DFT results

cubic H₆RhSr₂ (Fm3̄m)
functional: anisotropic Eliashberg theory in r2SCAN
Tc within anisotropic Migdal-Eliashberg theory at the r2SCAN level: 0.0 K

Li2ZrHgCd2 (P4/mmm)
functional: anisotropic Eliashberg theory in r2SCAN
Tc within anisotropic Migdal-Eliashberg theory at the r2SCAN level: 0.8 K